Calculated properties

At the derived from the RPA on the volume (on r2SCAN's orbitals) level, Ir3Co8FeB4 (space group Pm, No. 6) shows a density (RPA) of 11.56 g/cm³.